Calculated properties

- B3Co7Dy2(10-11) (P6/mmm), top layer Dy, then CoB and 3 Co: r²SCAN electron work function 3.7 eV
- ZrTi3B2 (P1), P1 order with 41% unlike pairs: r²SCAN D(E) averaged from about 0.4 eV below to about 0.4 eV above EF 0.724 states/eV per atom, configurational energy (Cm ordering taken as zero) -1.044 meV atom⁻¹
- CoRhRuTa (Pmmm): r²SCAN (remark: metallic, and in good metals electrons carry most of the heat) K/μ 2.10, longitudinal wave speed cL 5.56 km/s, shear sound velocity 3.00 km/s, average elastic wave velocity vm 3.34 km/s, Debye temp. 415 K, minimum lattice thermal conductivity κ_min 1.1 W/mK
- P-3m1 SrMg2Bi2 (10-11) with a P-4m2 HgCdTe2 (001) [zincblende (100)] overlayer: r2SCAN+rVV10 work per unit area to separate the interface into two free surfaces 0.49 J m-2, shortest interatomic distance across the interface 2.85 Å
- CaFeLaO6Sb(100) (P1), top layer 2 O, then O and, on the other side, top layer O, then O, O and CaLaFeSb: r2SCAN+U mean specific surface energy 1.37 J m-2, unoccupied surface-state position below the conduction band edge 1.06 eV, azimuthally averaged mean surface stress (tensile > 0) 1.7 N/m
- AgC2O6Sr (C2/c): r²SCAN principal component of the electric field gradient at the silver site 3.82 ×10²¹ V/m², quadrupole asymmetry parameter for silver 0.72, principal component of the electric field gradient at the strontium site -6.47 ×10²¹ V/m², quadrupole asymmetry parameter for strontium 0.63, magnitude of CQ(Sr) 47.8 MHz, highest Sr NQR frequency 7.70 MHz
- BiO3Zn (R3): r²SCAN Zn–O nearest-neighbor distance 2.02 Å, Bi–O nearest-neighbor distance 2.11 Å
- CCuNS (P63mc), -1.5% uniaxial deformation along [11-20]: mBEEF directionally averaged hole effective mass (harmonic mean) 0.953 m_0
- Au5MnPd2 (Pbam): r2SCAN + SOC magnetocrystalline anisotropy constant 0.69 MJ/m³, magnetocrystalline anisotropy (MCA) 0.57 meV per magnetic atom
- Sr2MoOS3 (Cmcm): r²SCAN net spin moment 0.0 Bohr magnetons per atom
- Ni2SnTi2 (P42/mnm): r²SCAN Fermi-level DOS including spin-orbit effects 0.46 per eV per atom
- S4SeTl2 (C2/m): r2SCAN+rVV10 shifted to the HSE06 gap long-wavelength refractive index 3.35, high-frequency relative permittivity 11.2, real refractive index (589 nm) 4.52, long-wavelength birefringence 0.870, double refraction for 589 nm light 2.040, energy at which direct absorption first reaches 1 per micrometre 1.48 eV
- KZn2TlSb2 (P-3m1): r2SCAN+rVV10 mean Bader charge on potassium atoms 0.77 e, mean Bader charge on zinc atoms 0.23 e, mean Bader charge on thallium atoms 0.33 e, mean Bader charge on antimony atoms -0.78 e
- Ca5O6Yb (C2/m): HSE calculated Eg 1.4 eV
- BiInTe (Pnma), temperature: 500, phases: crystal: r2SCAN+rVV10 mean atomic volume of the crystalline phase from first-principles MD at 500 K 35.06 Å³/atom
- H2O8Se2Zn (P21/c): r²SCAN elastic tensor component C46 0.6 GPa
- I-42d CdSnAs2 (110) with a C2/m CuAl (11-2) overlayer: r2SCAN+rVV10 shortest interatomic distance across the interface 2.43 Å, interfacial dipole -0.26 eV
- CuNi2O6Se (P1): r2SCAN+U ΔEf -0.9 eV atom⁻¹
- film of P63/mmc BN (0001) on P-3m1 MgBr2 (0001): r2SCAN+rVV10 with HSE06 band edges valence band offset ΔEv (positive if lower in the substrate) 1.17 eV, conduction band offset ΔEc (positive if lower in the substrate) 1.23 eV
- ε-dititanium nitride, (110) biaxial strain, ε = -2%: HSE lowest zone-center optical phonon frequency (negative if imaginary) 59.88 cm-1
- Tl2Si2O7 (C2/m): HSE net spin moment 0.0 Bohr magnetons per atom
- Ir4MnV3 (Cmmm): PBEsol+DMFT calculated Eg 0.0 eV
- Au6HfNb (C2/m): r²SCAN 400–700 nm absorption cross section per volume of a sphere in water in the small-particle limit 15 μm²/μm³, 700–1350 nm absorption cross section per volume of a sphere in water in the small-particle limit 5.9 μm²/μm³
- amorphous aluminum-hafnium-oxygen (25 at.% Al, 12.5 at.% Hf and 62.5 at.% O), Ti_Hf center, mean across sites: HSE (remark: this method missed its lab check; a learned potential made the glass; only 1 of 6 sites gave a value) vertical CTL (+1 → 0) vs. VBM 2.46 eV, vertical charge transition level below the CBM, charge +1 to 0 3.28 eV
- InS (indium(II) sulfide) (R-3m), at 600 kelvin: r2SCAN+rVV10 v_median of heat carriers along the axis of largest κ 1.5 km/s, median τph (heat carriers, highest-κ direction) 14 ps
- C2InSiZr4(11-20) (P-6m2), 6.6 Å thick layer: HSE D(E) averaged from about 0.2 eV below to about 0.2 eV above EF 0.525 states/eV per atom
- BrCdHgS (Cmmm): rev-vdW-DF2 atomic volume 27 Å³/atom
- AsEuIO2 (P21/m): r²SCAN net spin moment 1.4 Bohr magnetons per atom
- CrCuFeO4 (P4122): r2SCAN+U principal component of the electric field gradient at the copper site -22.7 ×10²¹ V/m², quadrupole asymmetry parameter for copper 0.05, magnitude of CQ(Cu) 121 MHz, highest Cu NQR frequency 60.3 MHz, principal component of the electric field gradient at the iron site -2.41 ×10²¹ V/m², quadrupole asymmetry parameter for iron 0.64
- Se4SiY5(100) (I4/m), 9.0 Å thick layer: GGA-PBEsol surface energy per unit area 1.0 J m-2
- ZrTiV2O8 (P1): r²SCAN maximum phonon frequency at Γ (simulation cell) 785.6 cm-1, maximum spin magnetic moment on a single atom 0.849 Bohr magnetons, alloy formation enthalpy from the Pc parent compounds ZrVO4 and TiVO4 16.82 meV atom⁻¹
- AgBi2O4 (P4/ncc): r²SCAN energy above the hull (EAH) 20 meV atom⁻¹, E_coh 3.64 eV atom⁻¹, mass density 8.29 g/cm3, ΔHf (incl. SOC) -0.840 eV atom⁻¹